formula; space group; functional; result
SrCrSn(PO4)3; R-3; r2SCAN+U; "cell volume V (hexagonal axes) 1383 Å³; number of formula units Z 6; volume per atom 12.81 Å³"
LuInTa2O8; P2; r²SCAN; "cell volume V 147.3 Å³; number of atoms in the cell 12; volume per atom 12.27 Å³"